First-principles data

Q: What does r²SCAN+rVV10 give for yttrium oxyfluoride (0001) [R-3m] deposited on molybdenum disulfide monolayer (remark: this method missed its lab check)?
A: The static permittivity of the film along the normal is 11.3.